compound & symmetry & functional & result \\
\hline
Ga2Se2S3 & Cm, no. 8 & DFT (PBEsol) & unit-cell volume (Z = 2) 305.6 Å³ \\
Pb2CdSn3Se6 & C2/m, no. 12 & MACE-MPA-0 (machine-learned potential) & unit-cell volume 674.3 Å³; number of formula units Z 2 \\
Os2TaIn & Fm-3m, no. 225 & DFT (r2SCAN) & unit-cell volume 258.7 Å³; number of atoms in the cell 16 \\
Ti2RhAl3 & Cmmm, no. 65 & DFT (r2SCAN) & unit-cell volume (Z = 2) 181.8 Å³ \\
Zn2VSe4 & I-4, no. 82 & DFT (r2SCAN) & unit-cell volume (14 atoms) 339.8 Å³ \\
NaSrSc2Zn6 & R3m, no. 160 & r²SCAN+rVV10 & unit-cell volume (hexagonal axes) 661.8 Å³; number of formula units Z 3 \\
delafossite CuScO2 & R-3m, no. 166 & DFT (PBEsol) & unit-cell volume (hexagonal axes) 153.2 Å³; number of formula units Z 3 \\
PtZnAgSb & F-43m, no. 216 & AM05 & unit-cell volume (Z = 4) 278.1 Å³; volume per atom 17.38 Å³ \\
KLaAlF7 & P212121, no. 19 & r²SCANh & unit-cell volume 556.0 Å³; number of atoms in the cell 40 \\
ordered CdSe0.25S0.75 & Pmn21, no. 31 & r²SCAN+rVV10 & unit-cell volume (16 atoms) 413.4 Å³; volume per atom 25.84 Å³ \\
Nb10Se3O & Amm2, no. 38 & rVV10 & unit-cell volume 530.2 Å³; number of atoms in the cell 28; volume per atom 18.93 Å³ \\
SnPbGe2Si8 & P1, no. 1 & DFT (r2SCAN) & unit-cell volume 275.1 Å³; number of atoms in the cell 12 \\
Pd6AgBi & P4/mmm, no. 123 & DFT (r2SCAN) & unit-cell volume (Z = 1) 130.5 Å³ \\
simple cubic Ge & Pm-3m, no. 221 & PET-MAD-S 1.6 (machine-learned potential) & unit-cell volume 19.13 Å³; number of atoms in the cell 1 \\
BaSrBi & Imm2, no. 44 & PET-MAD-S 1.6+D3(BJ) (machine-learned potential) & unit-cell volume (12 atoms) 491.8 Å³ \\
NiCo6Ag & P4/mmm, no. 123 & DFT (r2SCAN) & unit-cell volume 93.28 Å³; number of formula units Z 1 \\